Simulation summary

compound	space group	case	functional	result
CaIr₂O₆	P3̄1m, trigonal	-	r2SCAN+D3(BJ)-ATM	density of states within about 0.2 eV of the Fermi level 0.522 states/eV per atom; spin polarisation near the Fermi level -81.06 %; largest spin moment on one atom 0.916 μB
Ca₅Te₄Se	Immm, orthorhombic	valence-band holes	r2SCAN with spin–orbit coupling	Seebeck coefficient at 600 K (doping 1e+18 per cm³) 525 μV/K; Seebeck coefficient at 600 K (doping 1e+19 per cm³) 331 μV/K; Seebeck coefficient at 600 K (doping 1e+20 per cm³) 162 μV/K; Seebeck coefficient at 600 K (doping 1e+21 per cm³) 45 μV/K